At the r²SCAN level, Zr3AuAl3Si2 in No. 189 shows an electrons per atom (filled shells, Si 3p) of 3.0 and a band centre from the Fermi level (filled shells, Si 3p) of -3.66 eV.
According to r²SCAN, CaPt5Ge2 in No. 71 has a states at Fermi level with spin-orbit coupling of 0.32 per eV per atom.
At the r2SCAN with HSE06 band edges level, V_K in KBaYSi2O7 in No. 14 (in the growth regime where the defect forms most readily) (remark: further charges may be stable) shows a formation energy with Fermi level in mid gap of -0.20 eV.
According to r2SCAN+rVV10, tetragonal NbPd3 (001)/cubic TiN (100), coincidence cell 2 has a work of separation of 2.70 J/m², a shortest distance across of 2.13 Å and a contact potential of 1.94 eV.